| Compound | Symmetry | Theory | Unit cell volume [Å³] | Number of atoms in the cell |
|---|---|---|---|---|
| Hg8S3SeTe4 | C2 | Stillinger-Weber (force field) | 943.6 | 32 |